* WMoS4 in P-6m2, Sc substituting for W, 1 in 4: PBE0 (remark: doubtful: the moment doesn't fit the electron count, so bands are partly filled on this k-mesh) calculated energy of the lowest unoccupied state relative to the highest occupied state 0.000 eV, M_tot per cell 2 μB, largest atomic spin magnetic moment 0.291 μB
* scrutinyite (lead dioxide), point defect H_i⁰, supercell size: 24 atoms: DFT (LDA) calculated energy of the lowest unoccupied state relative to the highest occupied state 0.000 eV
* Ga3InSe4 in P3m1, point defect V_Se⁰ (site 4 of 4), supercell size: 32 atoms: HSE06@PBE calculated energy of the lowest unoccupied state relative to the highest occupied state 0.616 eV
* rutile germanium dioxide in P4_2/mnm, point defect V_Ge⁰, supercell size: 24 atoms: mBJ calculated energy of the lowest unoccupied state relative to the highest occupied state 0.000 eV
* Ge3Si11 in R3m, point defect V_Si⁰ (site 5 of 11), supercell size: 42 atoms: DFT (LDA) calculated energy of the lowest unoccupied state relative to the highest occupied state 0.000 eV
* Ga6P5As in P3m1, point defect V_P⁰ (site 3 of 5), supercell size: 48 atoms: DFT-PBEsol (remark: doubtful: the moment doesn't fit the electron count, so bands are partly filled on this k-mesh) calculated energy of the lowest unoccupied state relative to the highest occupied state 0.000 eV
* BaK3Se2Cl in P4/mmm, point defect K_i⁰, supercell size: 28 atoms: DFT-PBEsol calculated energy of the lowest unoccupied state relative to the highest occupied state 0.000 eV
* In6AsSb5 in P-4m2, point defect Si_In (site 3 of 3), on 1 of 12 sublattice sites: DFT-PBE calculated energy of the lowest unoccupied state relative to the highest occupied state 0.000 eV
* Pb2SSe in R-3m, point defect Pb_Se⁰, supercell size: 52 atoms: DFT-PBEsol calculated energy of the lowest unoccupied state relative to the highest occupied state 0.000 eV
* WOSe in P-6m2: DFT-HSE06 (remark: doubtful: the step to a band edge, which was taken from another method's bands, may not hold here) calculated energy of the lowest unoccupied state relative to the highest occupied state 0.000 eV